First-principles data

r2SCAN+SOC run on LaLu2Cu (space group P4mm) finished: unit cell volume (4 atoms) = 106.2 Å³
r²SCAN run on Mn7Cu4O16 (space group C2/m) finished: unit cell volume = 551.9 Å³, number of formula units Z = 2, volume per atom = 10.22 Å³
r²SCAN run on FeMnDy (space group Imma) finished: unit cell volume = 214.1 Å³, number of atoms in the cell = 12
PBEsol run on Bi4P3Se (space group Pm) finished: unit cell volume = 203.5 Å³, number of atoms in the cell = 8
PBE+D3 run on full-Heusler FeCo2Si finished: unit cell volume (Z = 4) = 172.5 Å³
r2SCAN+rVV10 run on In6AgRh5 (space group Pmmm) finished: unit cell volume = 201.0 Å³, number of formula units Z = 1, volume per atom = 16.75 Å³
r2SCAN+U run on WK2O4 (space group C2/m) finished: unit cell volume (Z = 4) = 512.1 Å³
PET-OMAD-S (machine-learned potential) run on Al2In4P5As (space group Pm) finished: unit cell volume = 288.2 Å³, number of atoms in the cell = 12, volume per atom = 24.02 Å³
PET-OMAD-S+D3(BJ) (machine-learned potential) run on MgKSbCl6 (space group P312) finished: unit cell volume = 245.8 Å³, number of atoms in the cell = 9
PBEsol run on CuIn2AsSe2 (space group I-4m2) finished: unit cell volume = 305.9 Å³, number of formula units Z = 2, volume per atom = 25.49 Å³
r2SCAN+U run on V2Ni2SrO8 (space group I4_1cd) finished: unit cell volume (104 atoms) = 1237 Å³
r²SCAN run on ScBiCa2O6 (space group P2_1/c) finished: unit cell volume = 257.2 Å³, number of formula units Z = 2
PBE run on PtPd2Li2SN8 (space group C2/m) finished: unit cell volume = 306.3 Å³, number of formula units Z = 2, volume per atom = 10.94 Å³
PBEsol run on ZrHfSbAs (space group P-3m1) finished: unit cell volume = 171.1 Å³, number of formula units Z = 2
PET-OMat-S (machine-learned potential) run on PdNiSrSi (space group P-6m2) finished: unit cell volume (Z = 2) = 160.3 Å³
r²SCAN run on ZnTlB5O10 (space group Ibam) finished: unit cell volume (68 atoms) = 686.1 Å³, volume per atom = 10.09 Å³